DFT results

Q: What does Tersoff (force field) give for Si$_5$C (space group #119) (remark: doubtful: it relaxed to a cell whose proportions differ from the given one's by over 8%)?
A: The unit cell volume (Z = 2) is 193.5 Å³.